Calculated properties

Mg2InPN4 in Pmn21 / the RPA on formation and cohesion (on r²SCAN's orbitals) (remark: from fcc In) / formation energy E_f at the RPA level -0.79 eV atom⁻¹
BaCu in #194 / the RPA on formation and cohesion (on r²SCAN's orbitals) / formation energy E_f at the RPA level -0.06 eV atom⁻¹ / RPA atomization energy per atom 2.59 eV atom⁻¹
Mg2SnN in #194 / the RPA on formation and cohesion (on r²SCAN's orbitals) (remark: from white Sn) / formation energy E_f at the RPA level -0.584 eV atom⁻¹
Ca5P8 in #12 / the RPA on formation and cohesion (on r²SCAN's orbitals) / formation energy E_f at the RPA level -1.02 eV atom⁻¹ / RPA atomization energy per atom 3.68 eV atom⁻¹